We ran DFT-r2SCAN on the (30$\bar{1}$) facet of monoclinic Ni$_{3}$Fe$_{7}$ in C2/m (slab: large) and found that its adsorption energy of O by r2SCAN is -1.246 eV.